Calculated properties

* Ag2SrLi3 [P6/mmm, hexagonal]: DFT (r2SCAN) net moment 0.00 μB/atom
* ZrLiCsSe3 [Cmcm, orthorhombic]: DFT (r2SCAN) net moment 0.00 μB/atom
* TaCs2Cl6 [Fm-3m, cubic]: rev-vdW-DF2 net moment 0.11 μB/atom
* FeBaO2 [Cmcm, orthorhombic]: r²SCAN+U net moment 0.00 μB/atom
* RaAl2O4 [I-4]: hybrid DFT (HSE06) net moment 0.00 μB/atom
* ZnMgBaP2 [P3m1, trigonal]: LAK net moment 0.00 μB/atom
* Be4Cu2S3 [P-4m2, tetragonal]: DFT (PBE) net moment 0.00 μB/atom
* BiRh4Mn3 [R-3m, rhombohedral]: r²SCAN+rVV10 net moment 1.76 μB/atom
* MgK2Rb2P2 [R-3m, rhombohedral]: r²SCAN+rVV10 net moment 0.00 μB/atom
* C5H3N2Cl5 [P1, triclinic]: DFT (r2SCAN) net moment 0.00 μB/atom
* Pt2Be [I4/mmm]: DFT (r2SCAN) net moment 0.00 μB/atom
* Zn2NaKP2 [Pmma, orthorhombic]: rev-vdW-DF2 net moment 0.00 μB/atom
* Pt2PaB2C [I4/mmm, tetragonal]: DFT (r2SCAN) net moment 0.00 μB/atom
* Mg2Ca3N3I [R3m, rhombohedral]: DFT (PBE) net moment 0.00 μB/atom
* MgBi2S4 [C2/m, monoclinic]: DFT (r2SCAN) net moment 0.00 μB/atom
* Mn4BaKAs4 [P4/mmm, tetragonal]: DFT (r2SCAN) net moment 0.00 μB/atom